Calculations on V3Cu (space group Cmmm) with r²SCAN yield a unit-cell volume of 102.1 Å³, a number of formula units Z of 2 and a volume per atom of 12.76 Å³. Calculations on TiNi5P (space group P4/mmm) with HISS yield a unit-cell volume (Z = 1) of 78.97 Å³. Calculations on Lu9Al3O2 (space group P-3m1) with PET-OMat-S (machine-learned potential) yield a unit-cell volume (14 atoms) of 297.5 Å³. Calculations on BTe (space group P-3m1) with r2SCAN+rVV10 yield a unit-cell volume of 84.72 Å³, a number of formula units Z of 2 and a volume per atom of 21.18 Å³. With GGA-PBEsol, we obtain for VWMoMn (space group P-43m) a unit-cell volume of 217.0 Å³ and a number of formula units Z of 4. Calculations on HfPdGeSi (space group Pmn21) with GGA-PBEsol yield a unit-cell volume (Z = 2) of 135.8 Å³. Calculations on NaGeVO4 (space group Pnma) with r2SCAN+U yield a unit-cell volume of 351.1 Å³, a number of formula units Z of 4 and a volume per atom of 12.54 Å³. Calculations on ZrAuGa (space group F-43m) with MS2 yield a unit-cell volume of 241.5 Å³, a number of formula units Z of 4 and a volume per atom of 20.12 Å³. With GGA-PBEsol, we obtain for InGeO3 (space group P-31m) a unit-cell volume (10 atoms) of 146.4 Å³. Calculations on BaNiSe2O8 (space group R-3) with r²SCAN yield a unit-cell volume (hexagonal axes, 36 atoms) of 487.8 Å³ and a volume per atom of 13.55 Å³. Calculations on Sr3RhN3 (space group P63/m) with r²SCAN yield a unit-cell volume of 270.2 Å³ and a number of atoms in the cell of 14. With r²SCAN, we obtain for Sr2ScTaO6 (space group C2/m) a unit-cell volume of 262.0 Å³, a number of formula units Z of 2 and a volume per atom of 13.10 Å³.